Computed values

At the r2SCAN meta-GGA level, Au₂Sn in I4/mmm, #139 shows a colour CIELAB (L*) of 87, a colour CIELAB (a*) of 0.00, a colour CIELAB (b*) of 3 and a colour CIELAB (C*) of 3.
According to r2SCAN meta-GGA, Y6PtCu2 in Immm has a colour CIELAB (L*) of 81, a colour CIELAB (a*) of -2, a colour CIELAB (b*) of 3 and a colour CIELAB (C*) of 3.
At the r2SCAN meta-GGA level, NbRh in Pmma, #51 shows a colour CIELAB (L*) of 82, a colour CIELAB (a*) of 0.00, a colour CIELAB (b*) of 1 and a colour CIELAB (C*) of 1.
At the r2SCAN meta-GGA level, In₃Mg₂Ni₂ in C2/m, #12 shows a colour CIELAB (L*) of 80, a colour CIELAB (a*) of 3, a colour CIELAB (b*) of -1 and a colour CIELAB (C*) of 3.
At the r2SCAN meta-GGA level, Ni₂YZr in P2₁/m, #11 shows a colour CIELAB (L*) of 79, a colour CIELAB (a*) of 0.00, a colour CIELAB (b*) of 1 and a colour CIELAB (C*) of 1.
At the r2SCAN meta-GGA level, LaY2Mg3Rh2Pt in Amm2 shows a colour CIELAB (L*) of 80, a colour CIELAB (a*) of -1, a colour CIELAB (b*) of 2 and a colour CIELAB (C*) of 2.
At the r2SCAN meta-GGA level, CaMgCu2Si2 in P-3m1 shows a colour CIELAB (L*) of 68, a colour CIELAB (a*) of -3, a colour CIELAB (b*) of -9 and a colour CIELAB (C*) of 9.
At the r2SCAN meta-GGA level, CuPd₄Zn₈ in Pmm2, #25 shows a colour CIELAB (L*) of 84, a colour CIELAB (a*) of 3, a colour CIELAB (b*) of 8 and a colour CIELAB (C*) of 8.
According to r2SCAN+rVV10, Y4SiSbSe2 in P2/m has a colour CIELAB (L*) of 65, a colour CIELAB (a*) of 1, a colour CIELAB (b*) of 2 and a colour CIELAB (C*) of 2.
At the r2SCAN meta-GGA level, Zr2RhPd5 in Pbam shows a colour CIELAB (L*) of 83, a colour CIELAB (a*) of -1, a colour CIELAB (b*) of -2 and a colour CIELAB (C*) of 2.
At the r2SCAN meta-GGA level, Co₂CuNi₄ in R3̄m, #166 shows a colour CIELAB (L*) of 84, a colour CIELAB (a*) of 2, a colour CIELAB (b*) of 1 and a colour CIELAB (C*) of 2.
According to r2SCAN meta-GGA, MgPd₂Si in Cmcm, #63 has a colour CIELAB (L*) of 80, a colour CIELAB (a*) of 1, a colour CIELAB (b*) of 5 and a colour CIELAB (C*) of 5.
At the r2SCAN meta-GGA level, LaPt4Si in Cmcm shows a colour CIELAB (L*) of 79, a colour CIELAB (a*) of -1, a colour CIELAB (b*) of 2 and a colour CIELAB (C*) of 3.
At the r2SCAN meta-GGA level, Tb4HfAl15 in R-3m shows a colour CIELAB (L*) of 80, a colour CIELAB (a*) of 0.00, a colour CIELAB (b*) of -1 and a colour CIELAB (C*) of 1.
At the r2SCAN meta-GGA level, GaMnPtTi in F4̄3m, #216 shows a colour CIELAB (L*) of 79, a colour CIELAB (a*) of -3, a colour CIELAB (b*) of 6 and a colour CIELAB (C*) of 7.
At the r2SCAN meta-GGA level, Y4Ge5Si2 in P2/m shows a colour CIELAB (L*) of 81, a colour CIELAB (a*) of 1, a colour CIELAB (b*) of 4 and a colour CIELAB (C*) of 4.